| Formula | Symmetry | Theory | Remark | Result |
|---|---|---|---|---|
| PdCoAs6 | C2/m, No. 12 | HSE06 | - | sizes of the largest moments within atomic spheres (Co) 0.93 μB; sizes of the largest moments within atomic spheres (Pd) 0.13 μB |
| BaCrF7 | P21/c | HSE06 | - | sizes of the largest moments within atomic spheres (Cr) 1.30 μB; sizes of the largest moments within atomic spheres (F) 0.49 μB |
| IrNa2F6 | P4_2/mnm, No. 136 | HSE06 | - | sizes of the largest moments within atomic spheres (Ir) 0.54 μB |
| Rb3AgMn2Br8 | P-3m1 | HSE06 | - | sizes of the largest moments within atomic spheres (Mn) 4.37 μB |
| Na3SmMn3O15As3 | P6_3/m, No. 176 | HSE06 | 4f moments left out | sizes of the largest moments within atomic spheres (Mn) 3.33 μB |
| V2MnMgO6 | Cm, No. 8 | HSE06 | - | sizes of the largest moments within atomic spheres (Mn) 3.98 μB; sizes of the largest moments within atomic spheres (V) 0.80 μB |
| ZnCoPO5H | P-1, No. 2 | HSE06 | - | sizes of the largest moments within atomic spheres (Co) 2.65 μB |
| NiInGaF6 | P312 | HSE06 | - | sizes of the largest moments within atomic spheres (Ni) 1.76 μB |
| IrTl2Na2O6 | C2/m, No. 12 | HSE06 | - | sizes of the largest moments within atomic spheres (Ir) 0.56 μB |